First-principles data

Sr2Ni2SiP [Cmc21]
functional: r2SCAN
volume of the unit cell: 508.6 Å³
number of atoms in the cell: 24

LiNaAg2I4 [I-42m]
functional: r2SCAN+rVV10
volume of the unit cell: 570.2 Å³
number of formula units Z: 2